[HSE06, as a correction to r²SCAN+rVV10] CuBeGaSe3 [C2221], (130) surface: surface ionisation energy by HSE06 = 5.75 eV, surface electron affinity by HSE06 at the most stable face = 3.39 eV
[HSE06, as a correction to r²SCAN+rVV10] defect chalcopyrite cadmium gallium telluride [No. 82], (1 0 2) face: surface ionisation energy by HSE06 = 5.70 eV, surface electron affinity by HSE06 at the most stable face = 3.87 eV
[HSE06, as a correction to r²SCAN+rVV10] O4PbTi [No. 29], (1 0 0) face: surface ionisation energy by HSE06 = 8.32 eV, surface electron affinity by HSE06 at the most stable face = 5.82 eV
[HSE06, as a correction to r²SCAN+rVV10] HgTe [P3221], (10-10) surface: surface ionisation energy by HSE06 = 5.13 eV, surface electron affinity by HSE06 = 4.25 eV; vs lab value: HgTe (F-43m): surface ionisation energy 5.5 eV (photoelectric threshold), surface electron affinity 5.5 eV
[HSE06, as a correction to r²SCAN+rVV10] HgCd4S5 [R3m], (11-20) surface: surface ionisation energy by HSE06 = 6.41 eV, surface electron affinity by HSE06 = 4.87 eV
[HSE06, as a correction to r²SCAN+rVV10] tin sesquioxide [No. 14], (0 1 0) face: surface ionisation energy by HSE06 = 6.80 eV, surface electron affinity by HSE06 = 4.32 eV
[HSE06, as a correction to r²SCAN+rVV10] Cd3F3H4O5Tl [No. 4], (1 0 0) face (remark: about 1.0 eV less on a face of like energy): surface ionisation energy by HSE06 = 7.93 eV, surface electron affinity by HSE06 at the most stable face = 5.26 eV